DFT results

tetragonal Sm2CoGa8 (P4/mmm) by r2SCAN -> c-axis ideal tensile strength σ_ideal 9.08 GPa